Crystal, Space group, Method, Remark, Result
Ga3AlLa3, Imm2, DFT (r2SCAN), -, volume of the unit cell 373.5 Å³; number of formula units Z 2
Y2NiRh3Ge4, P-4m2, DFT (r2SCAN), -, conventional cell volume 170.9 Å³; number of atoms in the cell 10
CuNi4Sc, F-43m, DFT (PBEsol), -, volume of the unit cell (24 atoms) 290.0 Å³; volume per atom 12.08 Å³
Al4Ga2ZnLa, P4/mmm, MACE-MPA-0 (machine-learned potential), -, unit-cell volume (8 atoms) 154.0 Å³
CdZnSe2, Pna21, PET-MAD-S 1.6 (machine-learned potential), -, volume of the unit cell 409.7 Å³; number of formula units Z 4; volume per atom 25.60 Å³
Fr3IrF6, Fm-3m, hybrid DFT (HSE06), -, cell volume 931.3 Å³; number of formula units Z 4
HfVCN, R3m, DFT (PBEsol), -, "unit cell volume (hexagonal axes, 12 atoms) 122.4 Å³"
Co4NbTi, R3m, DFT (r2SCAN), doubtful, "volume of the unit cell (hexagonal axes, 72 atoms) 912.2 Å³"
NbSc3O, Pm-3m, DFT-LDA, -, cell volume V (5 atoms) 81.12 Å³
GaIn7As5Sb3, R3m, DFT (PBEsol), -, unit cell volume (hexagonal axes) 1431 Å³; number of formula units Z 3; volume per atom 29.81 Å³
Nb2LiKO6, R3, DFT (PBE), -, unit-cell volume (hexagonal axes) 391.8 Å³; number of formula units Z 3
IrLiRb2O6, Fm-3m, DFT (PBEsol), -, cell volume (Z = 4) 543.5 Å³
Hf2GeSiO8, C2/m, MACE-MPA-0 (machine-learned potential), -, volume of the unit cell 256.1 Å³; number of formula units Z 2
UPaAs4, P2_1/m, DFT (r2SCAN), -, unit cell volume (12 atoms) 263.8 Å³
BiIrS, Pmn2_1, PET-MAD-S 1.6 (machine-learned potential), -, cell volume 123.7 Å³; number of atoms in the cell 6
ScCsCl4, R-3m, SevenNet-l3i5 (machine-learned potential), -, "volume of the conventional unit cell (hexagonal axes, 18 atoms) 555.8 Å³"